{"formula": "chalcopyrite-type LiPN2", "xc": "r2SCAN", "theoretical Kane energy of the transition across the least direct gap [eV]": 0.00}
{"formula": "ordered Sn1.5Si0.5SF3", "sg": "P31m", "xc": "r2SCAN+rVV10", "theoretical Kane energy of the transition across the least direct gap [eV]": 2.11}
{"formula": "CdSnSCl2", "sg": "Cmcm", "case": "gap: HSE06, wavelength: 589, thickness: 500", "xc": "r2SCAN", "theoretical Kane energy of the transition across the least direct gap [eV]": 0.09}
{"formula": "HgInGaSe2", "sg": "Pmn21", "xc": "r2SCAN+rVV10", "theoretical Kane energy of the transition across the least direct gap [eV]": 2.27}
{"formula": "HfGeSb2Te6", "sg": "Cm", "case": "gap: G0W0, wavelength: 1064, thickness: 500", "xc": "r2SCAN+rVV10", "theoretical Kane energy of the transition across the least direct gap [eV]": 0.63}
{"formula": "BC2N", "sg": "Amm2", "xc": "r2SCAN+rVV10", "theoretical Kane energy of the transition across the least direct gap [eV]": 3.76}
{"formula": "CsBr2Cl", "sg": "P2/m", "case": "gap: HSE06, wavelength: 589, thickness: 500", "xc": "r2SCAN+rVV10", "theoretical Kane energy of the transition across the least direct gap [eV]": 0.00}
{"formula": "SrTi(PO4)2", "sg": "C2/c", "xc": "r2SCAN", "theoretical Kane energy of the transition across the least direct gap [eV]": 0.00}
{"formula": "LiInSe2", "sg": "R-3m", "xc": "r2SCAN+rVV10", "theoretical Kane energy of the transition across the least direct gap [eV]": 0.00, "theoretical height of the onset of absorption above the band gap [eV]": 1.02}
{"formula": "Sr3NbSb3O", "sg": "Pnma", "case": "gap: HSE06, wavelength: 589, thickness: 100", "xc": "r2SCAN", "theoretical Kane energy of the transition across the least direct gap [eV]": 0.36}
{"formula": "GeS", "sg": "C2/m", "xc": "r2SCAN+rVV10", "theoretical Kane energy of the transition across the least direct gap [eV]": 0.23}
{"formula": "LiCaAlN2", "sg": "P3m1", "xc": "r2SCAN", "theoretical Kane energy of the transition across the least direct gap [eV]": 2.11}
{"formula": "K3Cu2AuAs2", "sg": "C2/m", "xc": "r2SCAN+rVV10", "theoretical Kane energy of the transition across the least direct gap [eV]": 1.32}
{"formula": "Na3Nb3O6(BO3)2", "sg": "P-62m", "xc": "r2SCAN", "theoretical Kane energy of the transition across the least direct gap [eV]": 0.22}
{"formula": "SrTiN2", "sg": "I-42d", "xc": "r2SCAN", "theoretical Kane energy of the transition across the least direct gap [eV]": 0.40}
{"formula": "SnMoO3F2", "sg": "P1", "xc": "r2SCAN", "theoretical Kane energy of the transition across the least direct gap [eV]": 0.32}